{"compound": "FeAs₄", "space_group": "C2/m, #12", "method": "r2SCAN + spin-orbit coupling", "remark": "The undoped crystal's own electrons and holes change the coefficient by 10 μV/K or more up to 10¹⁸ per cm³ at 300 K, up to 10¹⁹ at 600 K and up to 10²⁰ at 900 K, and the second set's often at heavier doping and lower temperature too. Those values hang on the gap, and on giving electrons and holes the same relaxation time. r2SCAN usually makes a gap too narrow. HSE06 gives these bands a gap of 0.66 eV", "Seebeck coefficient α at 300 K without doping [μV K⁻¹]": 162, "Seebeck coefficient α at 600 K without doping [μV K⁻¹]": 103, "Seebeck coefficient α at 900 K without doping [μV K⁻¹]": 38}
{"compound": "CaMn₄O₈", "space_group": "P1̄, #2", "method": "r2SCAN+U", "ΔE to next VB (same spin) [eV]": 1.48}
{"compound": "Rh₄Pd₅", "space_group": "I4/mmm, #139", "method": "PET-OMat-S (machine-learned potential)", "isotropic shear modulus μ (Hill approximation) [GPa]": 73.67, "VRH Young's modulus [GPa]": 196.2, "elastic stiffness coefficient c11 [GPa]": 302.2, "elastic stiffness coefficient c12 [GPa]": 118.2, "elastic stiffness coefficient c13 [GPa]": 162.9, "elastic stiffness coefficient c33 [GPa]": 258.9}
{"compound": "C₃H₆N₁₀O", "space_group": "P2₁/c, #14", "method": "r2SCAN+rVV10", "b-axis hole mass mh,b [mₑ]": 4.6, "hole effective mass along the a axis [mₑ]": 8.7}
{"compound": "GeSbTe₃", "space_group": "R3̄, #148", "system": "absolute temperature 600 K", "method": "r2SCAN+rVV10", "cubic force at classical thermal amplitudes (% of harmonic)": 27, "% of heat-carrying phonon scattering from 4ph processes": 13, "coherences' conductivity κC as a percentage of total lattice thermal conductivity": 16}
{"compound": "In2Se3-oct/HfSeS heterobilayer", "method": "HSE06 with r2SCAN's spin-orbit shift", "theoretical energy gap of HfSeS [eV]": 1.411, "theoretical energy gap of In₂Se₃-oct [eV]": 1.504}
{"compound": "Zr6AlO", "space_group": "R-3", "method": "LDA", "average DOS within approximately ±0.2 eV of the Fermi level [states/eV per atom]": 0.909}
{"compound": "Mg₃MoN₄", "space_group": "Pmn2₁, #31", "system": "phosphorus replacing nitrogen (site 3 of 3), site fraction 1/16", "method": "r²SCAN", "theoretical largest energy gap near the Fermi level [eV]": 2.575, "theoretical energy of the lowest unoccupied state relative to the highest occupied state [eV]": 2.575}
{"compound": "UV2", "space_group": "Fd-3m", "method": "HSE06", "average DOS within approximately ±0.2 eV of the Fermi level [states/eV per atom]": 1.304}
{"compound": "BaAgAu₂", "space_group": "R3̄m, #166", "method": "r²SCAN", "ħω_p (intraband, unscreened) [eV]": 4.14, "minimum Drude plasma frequency over polarization directions [eV]": 2.27, "lowest-energy plasmon [eV]": 6.88, "plasmonic quality factor −ε1/ε2 at 633 nm": 0.58, "absorptance averaged over the solar spectrum in the opaque limit [%]": 46, "visible light transmittance of a 10 nm film [%]": 43}
{"compound": "Ag₄Cl₃F", "space_group": "Pmmn, #59", "method": "r²SCAN", "E_above_hull [meV/atom]": 44, "cohesive energy [eV/atom]": 2.76, "theoretical density [g/cm3]": 5.48}
{"compound": "wurtzite magnesium selenide", "system": "(0001)-plane biaxial strain: -1%", "method": "PBEsol+D3(BJ)", "lowest optical phonon frequency at Γ (imaginary shown as negative) [cm⁻¹]": 47.89, "relative permittivity εr (electronic contribution, averaged over directions)": 4.728, "directionally averaged long-wavelength refractive index": 2.174, "extraordinary minus ordinary refractive index": 0.030, "lab value": "unstrained MgSe (phase not stated): refractive index = 2.44 (at 589 nm); unstrained MgSe (rock salt, Fm-3m): electronic permittivity = 5.9"}